| formula | space group | case | functional | remark | result |
|---|---|---|---|---|---|
| cadmium gallium aluminum selenide (CdGaAlSe4) | #82 | - | r2SCAN+rVV10 | - | energy above the convex hull 1 meV per atom; cohesive energy of the solid 3.55 eV per atom; ρ_calc 4.89 g/cc |
| molybdenum phosphide (Mo2P3) | #187 | - | r²SCAN | - | DOS(E_F) 0.18 per eV per atom |
| Ta2NiGe | P21/m | - | r²SCAN | - | optical dielectric constant (real part, 633 nm) 3.6; absorptive part ε_2 of the complex permittivity for 633 nm light 18 |
| Ga2GeTe4 | I-4 | - | r2SCAN+rVV10 | - | band gap pressure coefficient -153 meV/GPa; calculated slope of E_g versus the natural logarithm of volume 4.19 eV; calculated logarithmic volume derivative of the minimum direct bandgap 1.83 eV; modulus of hydrostatic compression 27.4 GPa |
| lanthanum tin iodide (La5Sn3I) | #193 | - | r²SCAN | metallic, and in good metals electrons carry most of the heat | Pugh's ratio B/G 1.69; longitudinal sound velocity 3.76 km/s; v_t 2.16 km/s; average sound velocity 2.40 km/s; θ_D 223 K; minimal lattice thermal conductivity (k_min) 0.44 W m-1 K-1 |
| potassium bismuth vanadium oxide (K3Bi2V3O12) | #15 | - | r²SCAN | - | K 3p orbital occupancy per atom 6.0; normalized first moment of the occupied K 3p projected density of states about the VBM -11.74 eV; Bi 6s orbital occupancy per atom 1.7; normalized first moment of the occupied Bi 6s projected density of states about the VBM -7.80 eV; Bi 6p orbital occupancy per atom 1.2; normalized first moment of the occupied Bi 6p projected density of states about the VBM -3.86 eV |
| ordered InTe0.5S0.5 | #31 | under uniaxial strain of +1% in the [001] direction | PBEsol | doubtful: it relaxed to a cell whose proportions differ from the given one's by over 8% | frequency of the lowest Γ-point optical mode (negative values denote imaginary frequencies) 32.95 cm^-1; average high-frequency dielectric constant 15.39; n_∞ (orientational average) 3.923 |
| francium rubidium gallium fluoride (Fr2RbGaF6) | #225 | - | HSE06 | - | calculated E_gap 8.04 eV |
| barium platinum germanide (BaPtGe3) | #107 | - | MACE-MPA-0 (machine-learned potential) | - | frequency of the lowest Γ-point optical mode (negative values denote imaginary frequencies) 79.47 cm^-1 |
| barium lanthanum selenide (BaLa2Se4) | #122 | T = 600 K | r2SCAN+rVV10 | - | phonon thermal conductivity in the a direction inside one 100 nm grain 0.75 W m-1 K-1; lattice thermal conductivity κ_L of an individual 100 nm crystallite along the b axis 0.75 W m-1 K-1; lattice thermal conductivity along the c axis within a single 100 nm grain 0.80 W m-1 K-1 |
| lithium manganese bismuth oxide (LiMnBiO) | #51 | - | WC | - | volume per atom 16.9 Å3/atom |
| ilmenite-type CaSnO3 | - | conduction electrons | r2SCAN + SOC | - | peak τ-scaled power factor σS²/τ at 300 K 2.6 ×10¹⁰ W/(m K² s); peak τ-scaled power factor σS²/τ at 600 K 7.1 ×10¹⁰ W/(m K² s); peak τ-scaled power factor σS²/τ at 900 K 13 ×10¹⁰ W/(m K² s) |
| RbBrF6 | #166 | - | HSE06 | - | calculated E_gap 5.16 eV |
| magnesium manganese oxide (Mg6MnO8) | #225 | - | r2SCAN+U | - | mass-specific heat capacity at 300 K 0.837 J g⁻¹ K⁻¹ |
| zirconium niobium oxide (ZrNb2O7) | #19 | - | r2SCAN+rVV10 | - | ρ_calc 6.35 g/cc; ΔE vs. competing phases 6 meV per atom; cohesive energy of the solid 7.13 eV per atom |
| amorphous Ge26Se52Te22 | - | - | r2SCAN+rVV10 | a learned potential made the glass; this method failed its lab check; its conductivities tend to be low | k_AF (T = 600 K) 0.127 W m-1 K-1 |
| Ca3SiO | #62 | boron-for-silicon substitution | r2SCAN with HSE06 band edges | - | unpaired electron count at charge 0 1; unpaired electron count at charge -1 0.00 |
| rubidium bismuth fluoride (RbBiF6) | #148 | - | r²SCAN | - | m_h* (ab plane) 14 m_0; hole effective mass along the c axis 33 m_0 |
| Ca2NiAu3Ga4 | P-4m2 | - | r²SCAN | - | shortest Au–Ga bond length 2.49 angstrom; shortest Ni–Ga bond length 2.49 angstrom; shortest Ca–Au bond length 3.22 angstrom |
| antifluorite Rb2Se | #225 | - | r2SCAN+rVV10 | without LO-TO splitting | highest-frequency Γ mode without LO–TO splitting 106 cm^-1 |
| barium cerium niobium oxide (Ba2CeNbO6) | #12 | - | r2SCAN+U | - | second-order elastic constant C44 28.9 GPa; second-order elastic constant C55 67.2 GPa; second-order elastic constant C66 30.4 GPa; second-order elastic constant C15 7.7 GPa; second-order elastic constant C25 -15.7 GPa; second-order elastic constant C35 -12.9 GPa |
| Nd2Cu2Cd intermetallic | #65 | - | r²SCAN | - | DOS(E_F) 0.79 per eV per atom |
| indium tin selenide (In4SnSe7) | #7 | - | r2SCAN+rVV10 | - | second-order elastic constant C46 -0.2 GPa |
| W5Ag intermetallic | #65 | - | optB88-vdW | - | formation energy per atom 0.44 eV per atom |